Task: estimate the r2SCAN+U result for BaMgCo2F8 in No. 2.
Answer: principal EFG component Vzz at the Ba site 18.4 ×10²¹ V/m², Ba quadrupolar asymmetry parameter ηQ 0.74, Ba quadrupolar coupling magnitude 105 MHz, maximum barium nuclear quadrupole resonance (NQR) frequency 57.3 MHz, principal EFG component Vzz at the Mg site 1.13 ×10²¹ V/m² and Mg quadrupolar asymmetry parameter ηQ 0.92

Q: What does r2SCAN give for KWO2F3 in No. 74?
A: The principal EFG component Vzz at the K site is 2.29 ×10²¹ V/m², the K quadrupolar asymmetry parameter ηQ is 0.80, the K quadrupolar coupling magnitude is 3.34 MHz, the maximum potassium nuclear quadrupole resonance (NQR) frequency is 1.84 MHz, the principal EFG component Vzz at the W site is -16.6 ×10²¹ V/m² and the W quadrupolar asymmetry parameter ηQ is 0.03.

Q: What does r2SCAN give for La2ScPt4Ga3 in No. 115?
A: The principal EFG component Vzz at the La site is 5.95 ×10²¹ V/m², the La quadrupolar asymmetry parameter ηQ is 0.95, the La quadrupolar coupling magnitude is 29.7 MHz, the maximum lanthanum nuclear quadrupole resonance (NQR) frequency is 5.73 MHz, the principal EFG component Vzz at the Sc site is 2.17 ×10²¹ V/m² and the Sc quadrupolar asymmetry parameter ηQ is 0.00.

Q: What does r2SCAN+rVV10 give for YZrSb in No. 129?
A: The principal EFG component Vzz at the Sb site is -0.10 ×10²¹ V/m², the Sb quadrupolar asymmetry parameter ηQ is 0.00, the Sb quadrupolar coupling magnitude is 1.33 MHz and the maximum antimony nuclear quadrupole resonance (NQR) frequency is 0.398 MHz.